First-principles data

Q: What does r2SCAN+U and HSE06 give for Ba2YFeO6 (Fm-3m)?
A: The static relative permittivity is 25.

Q: What does r2SCAN+rVV10 give for FrRbAu4P2 (I-4m2)?
A: The average volume per atom is 32 Å3/atom.

Q: What does DFT-HSE06 give for monoclinic GaCrRh$_{2}$O$_{6}$ (C2/c)?
A: The calculated energy band gap is 3.1 eV.

Task: estimate the DFT-r2SCAN result for tetragonal Sr(NH$_{2}$)$_{2}$ (I4$_{1}$/amd).
Answer: average net Bader charge per Sr atom 1.59 e, average net Bader charge per N atom -1.38 e and average net Bader charge per H atom 0.29 e

Task: estimate the DFT-r2SCAN result for Bi2Ta3S6 (P63/mcm).
Answer: average volume per atom 23 Å3/atom

Task: estimate the DFT-r2SCAN result for orthorhombic K$_{2}$Am$_{2}$Ti$_{3}$O$_{10}$ (Fmm2).
Answer: electron density-of-states effective mass 4.7 m₀, electron effective density of states (Nc) at 300 K 2.6e+20 per cm³, ΔE to next CB (same spin) 0.02 eV, energy of the opposite-spin conduction band minimum above the CBM 1.12 eV, hole eff. mass 3.3 m₀ and effective hole mass for density of states calculations 4.3 m₀

Q: What does DFT-PBEsol give for ZrTaMo2Ge2 (P4mm) (remark: doubtful: the cell is unstable against strain in DFT)?
A: The stiffness matrix element C11 is 205.9 GPa, the stiffness matrix element C12 is 256.0 GPa, the stiffness matrix element C13 is 120.9 GPa, the stiffness matrix element C33 is 370.1 GPa and the stiffness matrix element C44 is 75.92 GPa.

Task: estimate the DFT-HSE06 result for BaZn2Ni (R3m).
Answer: E$_{form}$ -0.2 eV per atom

Q: What does r2SCAN + SOC give for electrons in ZrRhBi (F-43m) (remark: The undoped crystal's own electrons and holes change the coefficient by 10 μV/K or more up to 10¹⁸ per cm³ at 900 K, and the second set's often at heavier doping and lower temperature too. Those values hang on the gap, and on giving electrons and holes the same relaxation time. HSE06 gives these bands a gap of 1.25 eV)?
A: The peak relaxation-time-normalized power factor at 300 K is 22 ×10¹⁰ W/(m K² s), the peak relaxation-time-normalized power factor at 600 K is 61 ×10¹⁰ W/(m K² s) and the peak relaxation-time-normalized power factor at 900 K is 93 ×10¹⁰ W/(m K² s).

Task: estimate the DFT-r2SCAN result for MgSn (C2/m).
Answer: reflectance at 450 nm 74 %, reflectance at 550 nm 66 %, reflectance at 633 nm 65 % and reflectance at 650 nm 65 %

Task: estimate the DFT-HSE06 result for LiSrBO3 (P21/c).
Answer: high-frequency relative permittivity 2.72, refractive index 1.65, birefringence δ 0.079, below-gap reflectance 0.060 and electronic polarisability 6.10 Å³ per formula unit

Task: estimate the r2SCAN+rVV10 result for tetragonal PbTiO$_{3}$ (100) on monoclinic In$_{6}$S$_{7}$ (101).
Answer: work per unit area to separate the interface into two free surfaces 0.583 J/m2, d$_{min}$ (film–substrate) 2.15 Å and dipole potential step across the interface -0.686 eV